First-principles data

1. SrSiF6 (space group P4_2/mcm, No. 132): an estimate of Eu²⁺'s light (r2SCAN+U ΔSCF and a learned potential's force constants, scaled to measurement) estimated energy of the Eu(II) 5d → 4f emission transition 3.42 eV
2. K4NaAlS4 (space group I222, No. 23): an estimate of Eu²⁺'s light (r2SCAN+U ΔSCF and a learned potential's force constants, scaled to measurement) estimated energy of the Eu(II) 5d → 4f emission transition 1.88 eV